Calculated properties

r2SCAN+rVV10 shifted to the HSE06 gap gives C13H11ClN2O2 [#2] a 589 nm refractive index along an indicatrix axis inclined at 23° to b of 1.70, a refractive index at 589 nm in a direction 18° from the a axis of 1.83 and an index of refraction at 589 nm for light polarized 22° from the c-axis of 2.11.

r2SCAN+U+rVV10 shifted to the HSE06 gap gives FrFeI3 [C2/c] a refractive index at 589 nm in a direction 32° from the a axis of 2.08, a refractive index n_b at 589 nm of 2.08 and an index of refraction at 589 nm for light polarized 32° from the c-axis of 2.14.

r2SCAN+rVV10 shifted to the HSE06 gap gives Tl3GdBr6 [C2] a refractive index n for 589 nm light polarised almost normal to the a–b plane of 1.95, a refractive index at 589 nm in a direction 8° from the a axis of 2.02 and a refractive index n_b at 589 nm of 2.03.

r2SCAN+rVV10 shifted to the HSE06 gap gives RbN2H6Cl [#72] an index of refraction along a at a wavelength of 589 nm of 1.57, a refractive index n_b at 589 nm of 1.57 and a refractive index n_c at 589 nm of 1.58.

r2SCAN+rVV10 shifted to the HSE06 gap predicts that Cs2LiInCl6 [R-3m] has a refractive index at 589 nm (E ⊥ c) of 1.76 and a refractive index n_c at 589 nm of 1.77.

r2SCAN+rVV10 shifted to the HSE06 gap predicts that C6H8CdClO3P [#15] has an index of refraction at 589 nm for light polarized 9° from the c-axis of 1.69, a refractive index n_b at 589 nm of 1.83 and a RI at 589 nm (almost normal to the bc plane) of 1.89.

r2SCAN shifted to the HSE06 gap predicts that Be2BaK2H8 [#166] has a refractive index at 589 nm (E ⊥ c) of 1.78 and a refractive index n_c at 589 nm of 1.76.

r2SCAN+rVV10 shifted to the HSE06 gap gives AcNd2Rb3S6 [#12] a n(589 nm, E ⊥ ab) of 2.14, a refractive index n_b at 589 nm of 2.26 and an index of refraction along a at a wavelength of 589 nm of 2.26.

r2SCAN+rVV10 shifted to the HSE06 gap gives PaIn2SrCl8 [#47] an index of refraction along a at a wavelength of 589 nm of 1.94, a refractive index n_b at 589 nm of 2.02 and a refractive index n_c at 589 nm of 1.95.

r2SCAN+rVV10 shifted to the HSE06 gap gives Sn4CaSe6 [#1] an index of refraction at 589 nm for light polarized 27° from the c-axis of 2.98, a refractive index at 589 nm in a direction 10° from the a axis of 3.79 and a 589 nm refractive index along an indicatrix axis inclined at 18° to b of 3.97.

r2SCAN shifted to the HSE06 gap gives Nb3ZrO6 [#148] a refractive index at 589 nm (E ⊥ c) of 3.03 and a refractive index n_c at 589 nm of 3.11.

r2SCAN shifted to the HSE06 gap+SOC predicts that TaBiCa2O6 [#11] has a refractive index n_b at 589 nm of 2.36, a refractive index at 589 nm in a direction 29° from the a axis of 2.41 and an index of refraction at 589 nm for light polarized 30° from the c-axis of 2.46.

r2SCAN shifted to the HSE06 gap predicts that NaYbC2O6 [#26] has an index of refraction along a at a wavelength of 589 nm of 1.85, a refractive index n_b at 589 nm of 1.93 and a refractive index n_c at 589 nm of 1.66.

r2SCAN shifted to the HSE06 gap predicts that Au5Ho2F21 [#2] has a 589 nm refractive index along an indicatrix axis inclined at 41° to b of 1.64, a 589 nm refractive index along an indicatrix axis inclined at 51° to b of 1.72 and a refractive index at 589 nm in a direction 37° from the a axis of 1.72.

r2SCAN+U shifted to the HSE06 gap predicts that CoCu2F6 [#12] has a refractive index at 589 nm in a direction 27° from the a axis of 1.50, an index of refraction at 589 nm for light polarized 59° from the c-axis of 1.61 and a refractive index n_b at 589 nm of 1.72.

r2SCAN+U+rVV10 shifted to the HSE06 gap predicts that CoScCl6 [C2] has a n(589 nm, E ⊥ ab) of 2.03, an index of refraction along a at a wavelength of 589 nm of 2.12 and a refractive index n_b at 589 nm of 2.12.